At the r2SCAN meta-GGA level, W2Mo intermetallic [Cmcm] shows an energy of formation of 0.00 eV/atom.

At the r2SCAN+SOC level, electrons in Al2Si4O10(O2) [P-1] (remark: The electrons are so heavy that they may hop rather than move in bands, which the calculation assumes) shows a highest power factor over relaxation time (300 K) of 2.4 ×10¹⁰ W/(m K² s), a highest power factor over relaxation time (600 K) of 1.6 ×10¹⁰ W/(m K² s) and a highest power factor over relaxation time (900 K) of 1.2 ×10¹⁰ W/(m K² s).

According to r2SCAN+SOC, p-type transport in strontium tungsten oxide (Sr2WO5) [Pnma] has a Seebeck coefficient at 300 K (doping 1e+18 per cm³) of 710 μV/K, a Seebeck coefficient at 300 K (doping 1e+19 per cm³) of 512 μV/K, a Seebeck coefficient at 300 K (doping 1e+20 per cm³) of 316 μV/K and a Seebeck coefficient at 300 K (doping 1e+21 per cm³) of 144 μV/K.

According to vdW-DF, ordered Ba0.5Sr0.5FeO3 [P4/mmm] (shear strain of +6.75% between the [001] and [100] directions) has a net moment of 0.72 μB/atom.

At the AMSET without the carriers' screening of phonons (r2SCAN's bands fitted to HSE06's, with spin-orbit coupling) level, copper indium hafnium sulfide (CuInHfS3) [Cmcm] (temperature: 900, bands: hse06, carriers: electrons, doping: 19) shows a mobility of electrons at 900 K by AMSET of 4 cm²/(V s), a mobility of electrons at 900 K by AMSET along the second-best axis of 1 cm²/(V s), a share of polar phonons in the pure crystal's scattering of electrons at 900 K of 96 %, a rate at which polar phonons scatter electrons in the pure crystal at 900 K of 605.8 per ps, a mobility with 10¹⁹ electrons per cm³ at 900 K by AMSET of 4 cm²/(V s) and a conductivity with 10¹⁹ electrons per cm³ at 900 K by AMSET of 6 S/cm.

According to r2SCAN meta-GGA, scandium molybdenum carbide (Sc3MoC4) [Immm] has a net moment of 0.00 μB/atom.

At the r2SCAN meta-GGA level, Ta3GaSi [Cmmm] shows a shear modulus of 127 GPa and a Young's modulus of 318 GPa.

At the r2SCAN+rVV10 with HSE06 band edges level, F-43m SiGe (110) on Pm-3m RbCaF3 (110) shows a valence offset (film less substrate) of 6.19 eV and a conduction offset (film less substrate) of -1.52 eV.

At the r2SCAN+rVV10 level, C18H8BrCl2F3N4 [P-1] shows a mean Bader charge (C) of 0.32 e, a mean Bader charge (H) of 0.10 e, a mean Bader charge (N) of -1.01 e, a mean Bader charge (Br) of -0.07 e, a mean Bader charge (Cl) of -0.20 e and a mean Bader charge (F) of -0.68 e.

According to r2SCAN+rVV10 and r2SCAN, In2ZnTeS3 [P1] (remark: signs depend on the cell's orientation) has a piezoelectric stress coefficient (e21) of -0.08 C/m², a piezoelectric stress coefficient (e22) of -0.07 C/m², a piezoelectric stress coefficient (e23) of -0.06 C/m², a piezoelectric stress coefficient (e24) of 0.11 C/m², a piezoelectric stress coefficient (e25) of 0.20 C/m² and a piezoelectric stress coefficient (e26) of -0.02 C/m².

At the r2SCAN+rVV10 level, calcium copper silicide (Ca2CuSi) [R3m] shows a layer thickness between outermost nuclei of 3.62 Å, a layer strain when freed of 1.8 %, a layer spacing in the crystal of 7.47 Å and a shortest contact between layers of 4.30 Å.

According to DFT (PBEsol), Nb3Al4 intermetallic [Immm] has a density of states within about 0.2 eV of the Fermi level of 0.524 states/eV per atom.

At the r2SCAN+rVV10 level, amorphous Ge24Se76 (remark: a learned potential made the glass) shows a density of 4.117 g/cm³, a Young's modulus of 13.678 GPa, a mean coordination of 2.480, a mean bond length of 2.376 Å and a formation energy of -0.136 eV/atom.

At the r2SCAN meta-GGA level, CsRbBeF4 [P21/m] shows a mean electron mass of 0.52 m_e.

At the HSE06 hybrid DFT level, C14H14Cl2CuN2O2 [P-1] shows a sizes of the largest moments within atomic spheres (Cu) of 0.69 μB.

According to r2SCAN meta-GGA, Mg3ZrIr4 intermetallic [Im-3m] has a field gradient Vzz (Mg) of -0.12 ×10²¹ V/m², a field gradient's asymmetry (Mg) of 0.00, a quadrupole coupling size (Mg) of 0.557 MHz, a highest NQR line (Mg) of 0.167 MHz and a field gradient Vzz (Zr) of 0.00 ×10²¹ V/m².

According to r2SCAN meta-GGA, ZnTaO3F [P-1] has an electrons per atom (filled shells, Zn 3d) of 9.9, a band centre from the valence band top (filled shells, Zn 3d) of -3.89 eV, an electrons per atom (filled shells, Ta 5d) of 2.3, a band centre from the valence band top (filled shells, Ta 5d) of -3.47 eV, an electrons per atom (filled shells, O 2p) of 5.0 and a band centre from the valence band top (filled shells, O 2p) of -2.22 eV.

At the SG4 level, francium rubidium hydride (Fr2RbH3) [I4/mmm] shows an elastic Debye temperature of 132.5 K.

According to r2SCAN, against HSE06's band edges, Zn replacing Al in aluminum titanium oxide (Al4TiO8) [C2/m] has a defect's acceptor level, above the valence-band top of 1.34 eV and a defect's deepest level, from the nearer band edge of 1.34 eV.

According to r2SCAN meta-GGA, lithium americium titanium oxide (LiAmTiO4) [P4/nmm] has a volume of 11.9 Å³/atom.

At the r2SCAN meta-GGA level, ordered Ba0.5Sr1.5PuN3 [C2/m] shows an electrons per atom (filled shells, N 2p) of 4.2 and a band centre from the valence band top (filled shells, N 2p) of -2.27 eV.

At the DFT-LDA level, cobalt tantalum selenide (CoTa2Se6) [C2/m] shows a calculated band gap of 0.00 eV.

At the r2SCAN meta-GGA level, Mn2As3 [R-3c] shows a mean Bader basin volume (Mn) of 10.9 Å³ and a mean Bader basin volume (As) of 22.1 Å³.

According to PET-OMat-S (machine-learned potential), TaCu2 intermetallic [Immm] (remark: doubtful: it relaxed to a cell whose proportions differ from the given one's by over 8%) has a lowest optical phonon at the zone centre (negative if imaginary) of 128.8 cm⁻¹.